{"compound": "orthorhombic AgBa4NiO8", "space_group": "Cmmm, orthorhombic", "method": "SevenNet-0 (machine-learned potential)", "volume of the unit cell (28 atoms) [Å³]": 452.3, "volume per atom [Å³]": 16.15}
{"compound": "monoclinic S5V2Zr", "space_group": "C2/m, monoclinic", "method": "r2SCAN+rVV10", "volume of the unit cell (32 atoms) [Å³]": 612.2}
{"compound": "In4As3P", "space_group": "Cm", "method": "LDA", "volume of the unit cell [Å³]": 430.8, "number of formula units Z": 2}
{"compound": "delta-NbNi3", "method": "r2SCAN+D4", "volume of the unit cell [Å³]": 95.60, "number of formula units Z": 2, "volume per atom [Å³]": 11.95}
{"compound": "monoclinic FeLi4O6Ru", "space_group": "C2, monoclinic", "method": "r2SCAN+U", "volume of the unit cell [Å³]": 214.1, "number of atoms in the cell": 24}
{"compound": "rhombohedral AsS3Tl3", "space_group": "R3m, rhombohedral", "method": "PBEsol", "volume of the unit cell (hexagonal axes, Z = 3) [Å³]": 536.4, "volume per atom [Å³]": 25.54}
{"compound": "tetragonal Ag2BeBr4", "space_group": "I-42m, tetragonal", "method": "PBEsol", "volume of the unit cell [Å³]": 393.1, "number of atoms in the cell": 14}
{"compound": "Ba3Cu2O5", "space_group": "Immm", "method": "CHGNet 0.3.0 (machine-learned potential)", "volume of the unit cell (20 atoms) [Å³]": 335.8}
{"compound": "tetragonal Bi2BrLaO4", "space_group": "P4/mmm, tetragonal", "method": "rev-vdW-DF2", "volume of the unit cell (8 atoms) [Å³]": 148.0}
{"compound": "orthorhombic PPbS4Tl", "space_group": "Pnma, orthorhombic", "method": "r2SCAN+rVV10", "volume of the unit cell [Å³]": 700.8, "number of atoms in the cell": 28}
{"compound": "trigonal Ba2PbTe3", "space_group": "P-3m1, trigonal", "method": "PBEsol", "volume of the unit cell [Å³]": 234.5, "number of formula units Z": 1}
{"compound": "tetragonal Al2BaPtZn", "space_group": "I4mm, tetragonal", "method": "HSE06", "volume of the unit cell [Å³]": 221.2, "number of atoms in the cell": 10}
{"compound": "tetragonal Al4Ni2ZnZr", "space_group": "I4/mmm, tetragonal", "method": "r2SCAN", "volume of the unit cell (16 atoms) [Å³]": 230.1, "volume per atom [Å³]": 14.38}
{"compound": "URu4B", "space_group": "P6/mmm", "method": "PBEsol", "volume of the unit cell (Z = 2) [Å³]": 172.7}
{"compound": "monoclinic As2O8SrZr", "space_group": "C2/m, monoclinic", "method": "SevenNet-l3i5 (machine-learned potential)", "volume of the unit cell (24 atoms) [Å³]": 380.2}
{"compound": "trigonal Al2C4Nb3Ti3", "space_group": "P3m1, trigonal", "method": "SevenNet-l3i5 (machine-learned potential)", "volume of the unit cell (Z = 1) [Å³]": 158.8, "volume per atom [Å³]": 13.23}